First-principles data

DFT-LDA run on ordered In₀.₂₅Ga₀.₅Al₀.₂₅Sb in Cm finished: volume of the conventional unit cell = 469.4 Å³, number of atoms in the cell = 16
MACE-MPA-0 (machine-learned potential) run on Gd₂CuO₄ in I4/mmm finished: volume of the conventional unit cell = 182.2 Å³, number of atoms in the cell = 14
DFT (PBEsol) run on Zn2SSe in P3m1 finished: volume of the conventional unit cell = 82.93 Å³, number of formula units Z = 1
DFT-LDA run on HfSe₂ in Fm3̄m finished: volume of the conventional unit cell = 264.6 Å³, number of atoms in the cell = 12, volume per atom = 22.05 Å³
r2SCAN meta-GGA run on PtPd₂Cd in P4/mmm finished: volume of the conventional unit cell (Z = 1) = 63.68 Å³
MACE-MPA-0 (machine-learned potential) run on ScAlTa₂O₈ in Cmmm finished: volume of the conventional unit cell (Z = 2) = 273.9 Å³
PET-OMat-S (machine-learned potential) run on Sc₆IrCo in I4/mmm finished: volume of the conventional unit cell = 332.2 Å³, number of atoms in the cell = 16, volume per atom = 20.76 Å³
r2SCAN meta-GGA run on SrNiAl₂ in R3m finished: volume of the conventional unit cell (hexagonal axes) = 266.1 Å³, number of formula units Z = 3, volume per atom = 22.17 Å³
PET-MAD-S 1.6 (machine-learned potential) run on CsRb₃H₄Po₄ in Imm2 finished: volume of the conventional unit cell = 837.0 Å³, number of formula units Z = 2
r2SCAN+rVV10 run on Ca₈(OH)₁₄Te·H₂O in P1 finished: volume of the conventional unit cell (40 atoms) = 473.6 Å³
Stillinger-Weber (force field) run on Cd₃ZnS₃Se in P3m1 finished: volume of the conventional unit cell = 194.6 Å³, number of formula units Z = 1, volume per atom = 24.32 Å³
DFT (PBEsol) run on Na₂Rh in Fm3̄m finished: volume of the conventional unit cell = 302.9 Å³, number of formula units Z = 4
r2SCAN+D3(BJ)-ATM run on ScPd₄ZnGa₂ in P4/mmm finished: volume of the conventional unit cell (8 atoms) = 119.4 Å³, volume per atom = 14.92 Å³
PET-OMAD-S (machine-learned potential) run on LiNbO3-type ZnTiO₃ finished: volume of the conventional unit cell (hexagonal axes) = 305.6 Å³, number of formula units Z = 6
r2SCAN-L run on Fe₆GaGe in Fm3̄m finished: volume of the conventional unit cell = 385.3 Å³, number of atoms in the cell = 32, volume per atom = 12.04 Å³
vdW-DF2 run on Sr₃Mg₂Ag₂Bi₄ in P3̄m1 finished: volume of the conventional unit cell = 376.7 Å³, number of formula units Z = 1
r2SCAN meta-GGA run on ZnAlAsSe in R3m finished: volume of the conventional unit cell (hexagonal axes, 12 atoms) = 273.0 Å³
HSE06 hybrid DFT run on Sc₃C₂ in R3̄c finished: volume of the conventional unit cell (hexagonal axes) = 454.7 Å³, number of atoms in the cell = 30, volume per atom = 15.16 Å³
DFT (PBE) run on BiGaO₃ in R3c finished: volume of the conventional unit cell (hexagonal axes, 30 atoms) = 379.4 Å³, volume per atom = 12.65 Å³
HSE06 hybrid DFT run on Mg₃CoMn₆O₁₆ in P3m1 (remark: not the ground state) finished: volume of the conventional unit cell = 263.3 Å³, number of atoms in the cell = 26
r2SCAN meta-GGA run on Re₃Tc in P6₃/mmc finished: volume of the conventional unit cell (8 atoms) = 116.6 Å³, volume per atom = 14.58 Å³
r2SCAN meta-GGA run on NbAlAs in P4/nmm finished: volume of the conventional unit cell = 104.4 Å³, number of formula units Z = 2
vdW-DF3-opt2 run on NbPd₂ in C2/m finished: volume of the conventional unit cell = 93.39 Å³, number of atoms in the cell = 6
DFT (PBEsol) run on Ge5HfN8 in I-4 finished: volume of the conventional unit cell = 334.3 Å³, number of formula units Z = 2
r2SCAN meta-GGA run on Y₅O₇ in C2/m finished: volume of the conventional unit cell (Z = 2) = 327.6 Å³, volume per atom = 13.65 Å³
HSE12 run on Zr₃N₂ in R3̄c finished: volume of the conventional unit cell (hexagonal axes, Z = 6) = 426.9 Å³
PET-OMAD-S+D3(BJ) (machine-learned potential) run on InS in P6₃/mmc finished: volume of the conventional unit cell (8 atoms) = 197.6 Å³, volume per atom = 24.70 Å³
r2SCAN meta-GGA run on KLiWO₄ in P6₃ finished: volume of the conventional unit cell (Z = 2) = 244.2 Å³
r2SCAN meta-GGA run on CoNiW₂Sb₄ in P3̄m1 finished: volume of the conventional unit cell = 148.0 Å³, number of formula units Z = 1, volume per atom = 18.50 Å³
DFT (PBEsol) run on HfCo₂P₂ in P3̄m1 finished: volume of the conventional unit cell (5 atoms) = 67.38 Å³
PET-OMat-S (machine-learned potential) run on RbCaSbBr₆ in P312 finished: volume of the conventional unit cell = 370.7 Å³, number of formula units Z = 1, volume per atom = 41.19 Å³
r2SCAN meta-GGA run on Y3ScPt12 in P4/mmm finished: volume of the conventional unit cell (Z = 1) = 269.3 Å³